Calculated properties

According to DFT (PBEsol), NiSn4 [Ccce] has a unit cell volume of 444.6 Å³ and a number of formula units Z of 4.
According to r2SCAN meta-GGA, La3Au5Si2 [P4/mmm] has a conventional cell volume (Z = 1) of 237.4 Å³.
At the DFT (PBE) level, ZnCdS2 [P4/mmm] shows a volume of the conventional unit cell of 76.36 Å³ and a number of formula units Z of 1.
According to vdW-DF3-opt1, Pb3Cd2S2Se3 [R3m] has a volume of the unit cell (hexagonal axes) of 749.8 Å³ and a number of atoms in the cell of 30.
At the PET-OMat-S (machine-learned potential) level, TiCu2Al [Fm-3m] shows a unit cell volume (Z = 4) of 218.0 Å³ and a volume per atom of 13.62 Å³.
According to r²SCAN+rVV10, ZnIn22SnO32 [R3m] has a volume of the unit cell (hexagonal axes, Z = 3) of 2347 Å³ and a volume per atom of 13.97 Å³.
According to vdW-DF-cx, 1T-MnSe2 [P-3m1] has a unit cell volume of 59.25 Å³ and a number of formula units Z of 1.
According to MS-B86bl, W3Ta [Pm-3n] has a unit-cell volume (Z = 2) of 132.2 Å³.